crystal, space group, case, method, median free path of the heat carriers [nm], v_median of heat-carrying phonons [km/s], median phonon scattering time for heat-carrying modes [ps]
CaMg2WN4, Pmn21, at 300 K, r²SCAN, 110, 3.3, 29
NiTiTeO₆, "P3̄1c, trigonal", 300 K, r²SCAN+U, 42, 3.4, 10